Computed values

Ca2NiSi3 in Fmmm, no. 69; DFT-r2SCAN; conventional cell volume 952.8 Å³; number of atoms in the cell 48
LaFeZn2 in P4/mmm, no. 123; PET-OMat-S (machine-learned potential) (remark: not the ground state); cell volume (Z = 1) 75.46 Å³
Ba2Pt2In in C2/c; DFT-PBEsol; cell volume V (20 atoms) 529.9 Å³
Cd2BeS2Se in Imm2, no. 44; PET-MAD-S 1.6 (machine-learned potential); conventional cell volume (12 atoms) 265.6 Å³
SnGe3 in P3m1; DFT-PBE; unit cell volume 109.2 Å³; number of formula units Z 1; volume per atom 27.30 Å³
PdPtIn2 in Fm-3m, no. 225; DFT-PBEsol; unit cell volume (Z = 4) 276.2 Å³
SrYCuTe3 in Cmcm, no. 63; r²SCAN+rVV10; unit-cell volume (24 atoms) 705.1 Å³
NH4IBr2 in P-42m; HSE06+D3; unit cell volume 159.4 Å³; number of atoms in the cell 8
Ba3IrO6 in R-3, no. 148; DFT-HSE06; conventional cell volume (hexagonal axes, Z = 3) 526.8 Å³
1T-TiTe2; PBE+D3(BJ); unit-cell volume (3 atoms) 74.86 Å³
LaTe3 in Cmcm, no. 63; DFT (LDA); unit cell volume 498.8 Å³; number of atoms in the cell 16
MgHg2Pb2Te5 in Imm2, no. 44; DFT-r2SCAN; unit-cell volume (Z = 2) 793.1 Å³; volume per atom 39.66 Å³